Cd<sub>2</sub>TeS (P-4m2, No. 115), n-type carriers
functional: HSE06 + SOC
maximum S²σ/τ at 300 K: 1.4 ×10¹⁰ W/(m K² s)
maximum S²σ/τ at 600 K: 3.9 ×10¹⁰ W/(m K² s)
maximum S²σ/τ at 900 K: 7.0 ×10¹⁰ W/(m K² s)